Calculated properties

We ran r²SCAN on InAl in P21/m and found that its electrons per atom (filled shells, In 5s) is 1.2, its band centre from the Fermi level (filled shells, In 5s) is -4.91 eV, its electrons per atom (filled shells, In 5p) is 1.8, its band centre from the Fermi level (filled shells, In 5p) is -3.77 eV, its electrons per atom (filled shells, Al 3p) is 1.9 and its band centre from the Fermi level (filled shells, Al 3p) is -4.32 eV.
When VMnNaS₃ in P1̄ is calculated with r²SCAN, the energy above hull is 86 meV/atom, the cohesive energy is 4.15 eV/atom and the density is 3.28 g/cm³.